orthorhombic B2 O4 Sr1 (space group Pbcn, no. 60) | DFT (r2SCAN) | crystal density: 3.35 g/cm³ | formation energy with respect to competing phases: -12 meV/atom | E_coh: 6.54 eV per atom
monoclinic Li5 O5 Sb1 (space group C2/m, no. 12) | DFT (r2SCAN) | crystal density: 3.69 g/cm³ | formation energy with respect to competing phases: -17 meV/atom | E_coh: 4.28 eV per atom
orthorhombic Ba2 O8 V3 Y1 (space group Pmmm, no. 47) | r²SCAN+U | crystal density: 5.86 g/cm³
trigonal C6 Ge2 Hf1 Ti3 (space group P3m1, no. 156) | DFT (r2SCAN) | crystal density: 5.644 g/cm³ | ⟨d_NN⟩: 2.026 angstrom | lattice parameter along the a axis: 3.343 angstrom | c-axis lattice parameter: 16.40 angstrom | mean Ge-site bond distance (CN = 4): 2.019 angstrom
Sr2HfVC2N2 (space group P63/mmc) | DFT (r2SCAN) | crystal density: 6.83 g/cm³ | formation energy with respect to competing phases: 185 meV/atom | E_coh: 5.77 eV per atom | density of states at the Fermi level: 0.15 per eV per atom
Sc2S5 (space group Cc) | r²SCAN+rVV10 | crystal density: 2.78 g/cm³ | formation energy with respect to competing phases: 201 meV/atom | E_coh: 4.78 eV per atom
cubic Al1 Co4 Fe4 Mn1 Si3 Ti3 (space group Fm3̄m, no. 225) | DFT (r2SCAN) | crystal density: 6.98 g/cm³ | formation energy with respect to competing phases: 52 meV/atom | E_coh: 5.01 eV per atom | density of states at the Fermi level: 0.14 per eV per atom
tetragonal Sc5 Te4 (space group I4/m, no. 87) | r²SCAN+rVV10 (remark: elastically unstable) | crystal density: 5.08 g/cm³
monoclinic In1 La1 N5 Sc3 (space group C2/m, no. 12) | DFT (r2SCAN) | crystal density: 5.89 g/cm³ | formation energy with respect to competing phases: 57 meV/atom | E_coh: 5.81 eV per atom
amorphous 51SiO₂–49MgO (mol%) | r²SCAN+rVV10 (remark: a learned potential made the glass) | volumetric mass density: 2.77 g/cm³
hexagonal Cs9 In5 Pt3 (space group P6̄m2, no. 187) | DFT (r2SCAN) | crystal density: 3.16 g/cm³ | formation energy with respect to competing phases: 11 meV/atom | E_coh: 2.35 eV per atom | density of states at the Fermi level: 0.59 per eV per atom
rhombohedral La1 Sb3 Se2 Te7 (space group R3m, no. 160) | DFT (r2SCAN) | crystal density: 5.85 g/cm³ | formation energy with respect to competing phases: 61 meV/atom | E_coh: 2.98 eV per atom
amorphous 57ZrO₂–31HfO₂–12SrO (mol%) | r²SCAN+rVV10 (remark: a learned potential made the glass) | mass per unit volume: 6.474 g/cm³ | Young's modulus (Y): 119.630 GPa | average cation coordination: 6.419 | mean nearest-neighbour bond distance: 2.181 angstrom | formation energy per atom: -3.658 eV per atom
orthorhombic O5 Sc2 Ti1 (space group Pnma, no. 62) | DFT (r2SCAN) | crystal density: 4.06 g/cm³ | E_coh: 7.00 eV per atom
tetragonal Ca5 Mg4 Si4 (space group I4/m, no. 87) | DFT (r2SCAN) | crystal density: 2.17 g/cm³ | formation energy with respect to competing phases: 59 meV/atom | E_coh: 3.19 eV per atom | density of states at the Fermi level: 0.18 per eV per atom
Fe₇₄P₁₆Ti₁₀ metallic glass | DFT (r2SCAN) (remark: a learned potential made the glass) | mass per unit volume: 6.865 g/cm³ | mean coordination: 12.355 | mean nearest-neighbour bond distance: 2.602 angstrom | formation energy per atom: -0.158 eV per atom